Compound, Symmetry, Method, Result
monoclinic SrBi2O4(100)/tetragonal CuGaS2(110) heterointerface, -, r2SCAN+rVV10 with HSE06 band edges, VBM of SrBi2O4 relative to CuGaS2 -1.88 eV; CBM of SrBi2O4 relative to CuGaS2 -0.530 eV
monoclinic KTlO, C2/m, r2SCAN meta-GGA, elastic modulus c11 35.3 GPa; elastic modulus c12 12.9 GPa; elastic modulus c13 13.3 GPa; elastic modulus c22 58.3 GPa; elastic modulus c23 13.7 GPa; elastic modulus c33 55.6 GPa